First-principles data

Calculations on Er3Pt2Ga9 intermetallic in No. 71 with r²SCAN yield an elastic stiffness C44 of 74.8 GPa, an elastic stiffness C55 of 83.4 GPa and an elastic stiffness C66 of 37.4 GPa.